Simulation summary

When Sc3SbTe2 (space group Immm) is calculated with r2SCAN+rVV10, the states at the Fermi level is 0.62 per eV per atom.

When rhombohedral barium zirconium sulfide Ba₃Zr₂S₆ (space group R-3c) is calculated with r2SCAN+rVV10, the states at the Fermi level is 0.23 per eV per atom.

When hexagonal scandium rhodium boride ScRh₃B₄ (space group P6₃/m) is calculated with DFT (r2SCAN), the states at the Fermi level is 0.12 per eV per atom.

When EuRh2 (space group Fd-3m) is calculated with DFT (r2SCAN), the states at the Fermi level is 1.68 per eV per atom.

When tetragonal intermetallic HfTi₄In₃ (space group P4/mmm) is calculated with DFT (r2SCAN), the states at the Fermi level is 0.64 per eV per atom.

We ran DFT (r2SCAN) on orthorhombic intermetallic Pt₅Cu₆Zn (space group Immm) and found that its states at the Fermi level is 0.36 per eV per atom.

When ScCo2 (space group Fd-3m) is calculated with DFT (r2SCAN), the states at the Fermi level is 0.98 per eV per atom.

When tetragonal Na₃BaO₈ (space group I4/mmm) is calculated with DFT (r2SCAN), the states at the Fermi level is 0.48 per eV per atom.

We ran DFT (r2SCAN) on tetragonal intermetallic Mg₄RhCu (space group P4/mmm) and found that its states at the Fermi level is 0.27 per eV per atom.

When TiCoGa2 (space group Cmcm) is calculated with DFT (r2SCAN), the states at the Fermi level is 0.48 per eV per atom.

We ran r2SCAN+rVV10 on rhombohedral Y₈Si₃Te₄Se (space group R-3m) and found that its states at the Fermi level is 0.27 per eV per atom.

When hexagonal scandium indium aluminum nitride Sc₄InAlN₂ (space group P-6m2) is calculated with DFT (r2SCAN), the states at the Fermi level is 0.52 per eV per atom.